Computed values

Ga3AlN4 (Pmn21), temperature: 300
functional: Boltzmann equation in the hybrid HSE06
HSE06 lattice thermal conductivity κ<sub>lat</sub> at 300 K, averaged over x, y and z: 135.6 W/m-K
smallest eigenvalue of κ<sub>lat</sub> (HSE06, phonon BTE, T = 300 K): 133.12 W/m-K
max-to-min anisotropy ratio of the phonon thermal conductivity at 300 K from HSE06 BTE calculations: 1.04
avg. phonon linewidth/frequency (300 K, BTE, HSE06): 0.34 %
relative coherence contribution to the lattice thermal conductivity at 300 K (BTE, HSE06): 0.13 %